At the PBE+D3(BJ) level, MoS3SeTa (space group P3m1) shows a volume of the conventional unit cell of 111.7 Å³ and a number of atoms in the cell of 6. At the DFT (r2SCAN) level, Sc2(SeO3)3 (space group P63/m) shows a volume of the conventional unit cell of 445.2 Å³ and a number of atoms in the cell of 28. According to r2SCAN+rVV10, AlInO3 (space group P63/mmc) has a volume of the conventional unit cell (Z = 2) of 108.0 Å³. According to DFT (PBE), B2OsSiTa4 (space group I4/mcm) has a volume of the conventional unit cell (Z = 4) of 433.0 Å³.